Simulation summary

r2SCAN+rVV10 run on Na3Sr2EuBiP2 (Amm2, No. 38) finished: quadrupole coupling size (Eu) = 307 MHz, highest NQR line (Eu) = 91.9 MHz, field gradient Vzz (Bi) = -31.4 ×10²¹ V/m², field gradient's asymmetry (Bi) = 0.08, quadrupole coupling size (Bi) = 321 MHz, highest NQR line (Bi) = 53.4 MHz
DFT-r2SCAN run on ZrTa2Ru (Immm, No. 71) finished: quadrupole coupling size (Ta) = 761 MHz, highest NQR line (Ta) = 155 MHz, field gradient Vzz (Ru) = -5.46 ×10²¹ V/m², field gradient's asymmetry (Ru) = 0.47, quadrupole coupling size (Ru) = 60.7 MHz, highest NQR line (Ru) = 17.5 MHz
r2SCAN+rVV10 run on CuC3H6S3I (P-1, No. 2) finished: quadrupole coupling size (I) = 378 MHz, highest NQR line (I) = 105 MHz
DFT-r2SCAN run on TiNbCuAu (P4mm, No. 99) finished: quadrupole coupling size (Nb) = 29.9 MHz, highest NQR line (Nb) = 4.99 MHz, field gradient Vzz (Cu) = 0.27 ×10²¹ V/m², field gradient's asymmetry (Cu) = 0.00, quadrupole coupling size (Cu) = 1.41 MHz, highest NQR line (Cu) = 0.705 MHz